LaFeTeO6 [P-31c], 300 K
functional: r2SCAN+U
median mean free path of heat carriers: 22 nm
thermal-conductivity-weighted median phonon group velocity: 2.7 km s⁻¹
median lifetime of heat-carrying phonons: 8.0 ps

Ba3MnSb2O9 [P-3m1], 300 K
functional: r2SCAN+U
median mean free path of heat carriers: 31 nm
thermal-conductivity-weighted median phonon group velocity: 3.0 km s⁻¹
median lifetime of heat-carrying phonons: 8.3 ps

scheelite-type SrCrO4, 600 K
functional: DFT (r2SCAN)
median mean free path of heat carriers: 3.4 nm
thermal-conductivity-weighted median phonon group velocity: 2.4 km s⁻¹
median lifetime of heat-carrying phonons: 1.4 ps

BiPdSbO6 [P-31c], at 300 K
functional: DFT (r2SCAN)
median mean free path of heat carriers: 27 nm
thermal-conductivity-weighted median phonon group velocity: 2.3 km s⁻¹
median lifetime of heat-carrying phonons: 13 ps

ZrSeS [P3m1], 600 K
functional: r2SCAN+rVV10
median mean free path of heat carriers: 29 nm
thermal-conductivity-weighted median phonon group velocity: 3.0 km s⁻¹
median lifetime of heat-carrying phonons: 8.6 ps

wurtzite InSb, 300 K
functional: r2SCAN+rVV10
median mean free path of heat carriers: 160 nm
thermal-conductivity-weighted median phonon group velocity: 1.8 km s⁻¹
median lifetime of heat-carrying phonons: 69 ps

AuPS2 [Pm], 600 K
functional: r2SCAN+rVV10
median mean free path of heat carriers: 11 nm
thermal-conductivity-weighted median phonon group velocity: 3.2 km s⁻¹
median lifetime of heat-carrying phonons: 2.8 ps

Ca6Se5S [C2/m], 300 K
functional: r2SCAN+rVV10
median mean free path of heat carriers: 51 nm
thermal-conductivity-weighted median phonon group velocity: 2.6 km s⁻¹
median lifetime of heat-carrying phonons: 19 ps